Calculated properties

We ran r2SCAN meta-GGA on HfF$_4$ (C2/c) and found that its constant-volume heat capacity at 50 K is 15.5 J/(mol K), its constant-volume heat capacity at 100 K is 45.5 J/(mol K), its constant-volume heat capacity at 200 K is 85.5 J/(mol K), its constant-volume heat capacity at 298 K is 103.0 J/(mol K), its constant-volume heat capacity at 600 K is 118.5 J/(mol K) and its constant-volume heat capacity at 1000 K is 122.5 J/(mol K). When it is measured, the heat capacity is 100.4 J/(mol K) (298.15 K).

We ran r2SCAN meta-GGA on GdYO$_2$ (P6$_3$/mmc) and found that its E above hull is 98 meV per atom, its cohesive energy of the solid is 6.55 eV atom⁻¹, its D(E$_F$) is 0.07 per eV per atom, its bare electronic specific heat coefficient γ is 0.68 mJ/(mol K²) and its volumetric mass density is 6.30 g/cm³.

We ran r2SCAN meta-GGA on Zr$_2$MnNi$_9$ (P4/mmm) and found that its E above hull is 43 meV per atom, its cohesive energy of the solid is 5.03 eV atom⁻¹, its D(E$_F$) is 0.40 per eV per atom, its bare electronic specific heat coefficient γ is 11.4 mJ/(mol K²) and its volumetric mass density is 8.60 g/cm³.

We ran r²SCAN+rVV10 on CdIn$_4$Sb$_4$S (R3m) and found that its E above hull is 36 meV per atom, its cohesive energy of the solid is 2.90 eV atom⁻¹, its D(E$_F$) is 0.002 per eV per atom, its bare electronic specific heat coefficient γ is 0.05 mJ/(mol K²), its volumetric mass density is 5.51 g/cm³ and its DFT+SOC formation energy is -0.283 eV atom⁻¹.